{"compound": "cubic BaNbO3", "method": "r²SCAN", "conventional cell volume [Å³]": 68.95, "number of atoms in the cell": 5}
{"compound": "Ce3AlS6", "space_group": "Cmc21", "method": "r²SCAN", "conventional cell volume (40 atoms) [Å³]": 1018}
{"compound": "La2CuAu3Si4 (lanthanum copper gold silicide)", "space_group": "#115", "method": "r²SCAN", "conventional cell volume (10 atoms) [Å³]": 191.5}
{"compound": "YAlN2 (yttrium aluminum nitride)", "space_group": "#123", "method": "LAK", "conventional cell volume [Å³]": 49.19, "number of formula units Z": 1}
{"compound": "PbSe2", "space_group": "Pnnm", "method": "r²SCAN", "conventional cell volume (Z = 2) [Å³]": 192.0}
{"compound": "B2 TaRu", "space_group": "#221", "method": "GGA-PBEsol", "conventional cell volume (2 atoms) [Å³]": 31.06, "volume per atom [Å³]": 15.53}
{"compound": "ZrTeSe4", "space_group": "#12", "method": "rev-vdW-DF2", "conventional cell volume [Å³]": 318.9, "number of atoms in the cell": 12, "volume per atom [Å³]": 26.58}
{"compound": "MgCd3S3Se", "space_group": "P3m1", "method": "PET-MAD-S 1.6 (machine-learned potential)", "conventional cell volume [Å³]": 204.1, "number of formula units Z": 1}
{"compound": "NaLiGa2Te4 (sodium lithium gallium telluride)", "space_group": "#112", "method": "PET-MAD-S 1.6 (machine-learned potential)", "conventional cell volume [Å³]": 510.9, "number of atoms in the cell": 16}
{"compound": "OsRuB4 (osmium ruthenium boride)", "space_group": "#25", "method": "GGA-PBEsol", "conventional cell volume (Z = 1) [Å³]": 53.67}
{"compound": "WAl", "space_group": "P4/nmm", "method": "r²SCAN", "conventional cell volume [Å³]": 61.36, "number of atoms in the cell": 4}
{"compound": "intermetallic Fe6Co4NiPt", "space_group": "#12", "method": "r²SCAN", "remark": "doubtful: it relaxed to a cell whose proportions differ from the given one's by over 8%", "conventional cell volume [Å³]": 286.6, "number of formula units Z": 2, "volume per atom [Å³]": 11.94}
{"compound": "PdAuAg2In6", "space_group": "P2", "method": "GGA-PBEsol", "conventional cell volume (10 atoms) [Å³]": 217.0}
{"compound": "TiW3", "space_group": "P4/mmm", "method": "r²SCAN", "conventional cell volume [Å³]": 63.32, "number of formula units Z": 1}
{"compound": "TaMoS4 (tantalum molybdenum sulfide)", "space_group": "#8", "method": "optB88-vdW", "conventional cell volume (12 atoms) [Å³]": 227.9}
{"compound": "stephanite (Ag5SbS4)", "method": "r²SCAN", "conventional cell volume (Z = 4) [Å³]": 850.1}
{"compound": "CuMg30AlO32 (copper magnesium aluminum oxide)", "space_group": "#123", "method": "r²SCAN", "conventional cell volume (Z = 1) [Å³]": 593.9}
{"compound": "HfTeS4", "space_group": "#12", "method": "rVV10", "conventional cell volume [Å³]": 288.9, "number of formula units Z": 2, "volume per atom [Å³]": 24.08}
{"compound": "hexagonal-diamond germanium", "method": "GFN1-xTB (tight binding)", "conventional cell volume (4 atoms) [Å³]": 97.40}
{"compound": "VMoNi12In2", "space_group": "I4/mmm", "method": "GGA-PBEsol", "conventional cell volume [Å³]": 376.8, "number of atoms in the cell": 32, "volume per atom [Å³]": 11.77}
{"compound": "eta-TiNi3", "space_group": "#194", "method": "GGA-PBE", "conventional cell volume (Z = 4) [Å³]": 187.9}
{"compound": "intermetallic InSn3", "space_group": "#122", "method": "r²SCAN", "conventional cell volume [Å³]": 438.1, "number of formula units Z": 4}
{"compound": "intermetallic TiNb2Au9", "space_group": "#164", "method": "GGA-PBEsol", "conventional cell volume [Å³]": 208.1, "number of atoms in the cell": 12}
{"compound": "Cu2CdSiS4", "space_group": "#31", "method": "r²SCAN+D3", "conventional cell volume (16 atoms) [Å³]": 300.6}